Simulation summary

scheelite-type CaZnF4 (001) covered by cubic SrMg (100)
functional: r2SCAN+rVV10
shortest interfacial contact distance: 2.37 Å
interfacial dipole energy: -0.27 eV

Mg2CdS3 (Fdd2, No. 43), point defect Li_Mg, site 8a at 0 0 0.5, in the growth that favours it most
functional: r2SCAN with HSE06 band edges
formation energy (charge +1, Fermi level at VBM): 0.76 eV
formation energy (charge 0, Fermi level at VBM): 1.13 eV
formation energy (charge -1, Fermi level at VBM): 2.14 eV

Ti3TaCo4 (R-3m, No. 166)
functional: r²SCAN
plasma frequency: 3.87 eV
r.m.s. Fermi speed: 3.31 ×10⁵ m/s
ρλ: 12.3 ×10⁻¹⁶ Ω m²
ωp,min: 3.82 eV
largest principal plasma frequency: 3.90 eV
best-axis ρλ: 12.3 ×10⁻¹⁶ Ω m²

Ca2YFe4SbO12 (P-1, No. 2)
functional: r2SCAN+U
saturation magnetization: 0.47 T

La2Au4ZnSn (P-3m1, No. 164)
functional: r²SCAN
bulk modulus B0: 87 GPa

NaTbMgZr2B5 (P-3, No. 147)
functional: r2SCAN+rVV10
remark: 4f levels left out
calculated band gap: 0.0 eV

FrPdSe2 (Cmcm, No. 63)
functional: HISS
calculated band gap: 0.0 eV

KSnBrF2 (P21/m)
functional: r2SCAN+rVV10
distance between the nearest tin and fluorine atoms: 2.05 Å
distance between the nearest potassium and fluorine atoms: 2.57 Å
distance between the nearest tin and bromine atoms: 3.19 Å

Ti2ZrVGe2 (P-4m2, No. 115), -1.5% biaxial strain in the (001) plane
functional: r²SCAN
lowest ω_opt(Γ) (< 0 if imaginary): 114.9 1/cm

TaNbCo4 (P-3m1, No. 164), P-3m1 order with 62% unlike pairs
functional: r²SCAN
V/N: 13 Å³ per atom

Ge5Sn (P3m1, No. 156)
functional: r²SCAN
density: 5.365 g cm⁻³
mean nearest-neighbour (NN) spacing: 2.487 Å
a-axis length: 4.126 Å
lattice parameter c: 10.12 Å
average nearest-neighbor distance at the 4-coordinate Sn site: 2.596 Å

CdHg3SeTe3 (Amm2, No. 38)
functional: PBEsol+D3(BJ)
lowest ω_opt(Γ) (< 0 if imaginary): 11.05 1/cm

gamma-TiAl, point defect Mg_Al, 6.25% Mg
functional: PBEsol+DMFT
maximum long-time d-shell magnetic moment in the paramagnetic phase: 0.332 Bohr magnetons
highest instantaneous on-site magnetic moment of the d electrons: 1.679 Bohr magnetons

Na4CdP2 (R-3m), (10-14) surface, ending in Na (out of NaP) over P (out of NaP) and Na
functional: r2SCAN+rVV10
E_surf: 0.4 J/m2

Fr3Ag2Br7 (I4/mmm)
functional: r2SCAN+rVV10
hyperbolic spectral bandwidth Δ(ħω): 0.33 eV
average interband ε₂ between 800 and 2500 nm: 5.9

YIrC2 (Amm2, No. 38)
functional: r²SCAN
lightness in the CIE L*a*b* color space: 68
a* coordinate in CIELAB color space: 4
b*: 7
chroma in the CIE L*a*b* colour space: 8